Compound  Symmetry  Functional  Result
YPS4  P-1, #2  r2SCAN+rVV10  ⟨q_Bader⟩(Y) 2.04 e; ⟨q_Bader⟩(P) 1.61 e; ⟨q_Bader⟩(S) -0.91 e
RbMnBrCl2  R-3m  r2SCAN+U+rVV10  ⟨q_Bader⟩(Rb) 0.89 e; ⟨q_Bader⟩(Mn) 1.40 e; ⟨q_Bader⟩(Br) -0.74 e; ⟨q_Bader⟩(Cl) -0.77 e
Y6InSe3  P21/m  r2SCAN+rVV10  ⟨q_Bader⟩(Y) 1.25 e; ⟨q_Bader⟩(In) -2.21 e; ⟨q_Bader⟩(Se) -1.76 e
K2RhN2  P-3m1  DFT-r2SCAN  ⟨q_Bader⟩(K) 0.78 e; ⟨q_Bader⟩(Rh) -0.26 e; ⟨q_Bader⟩(N) -0.65 e
BiNiIO6  P-31c, #163  DFT-r2SCAN  ⟨q_Bader⟩(Bi) 2.14 e; ⟨q_Bader⟩(Ni) 1.34 e; ⟨q_Bader⟩(I) 3.59 e; ⟨q_Bader⟩(O) -1.18 e
Hf3FeN  Cmcm, #63  DFT-r2SCAN  ⟨q_Bader⟩(Hf) 1.32 e; ⟨q_Bader⟩(Fe) -2.02 e; ⟨q_Bader⟩(N) -1.95 e
ordered Sr0.625Ca0.375  P4/mmm, #123  DFT-r2SCAN  ⟨q_Bader⟩(Sr) 0.55 e; ⟨q_Bader⟩(Ca) -0.92 e
CaSc5Al3  P63/mcm, #193  DFT-r2SCAN  ⟨q_Bader⟩(Ca) 1.15 e; ⟨q_Bader⟩(Sc) 1.21 e; ⟨q_Bader⟩(Al) -2.40 e